Calculated properties

The (02-21) surface of In2Te (P-3m1) was studied in r2SCAN+rVV10, where its vacuum work function equals 3.8 eV.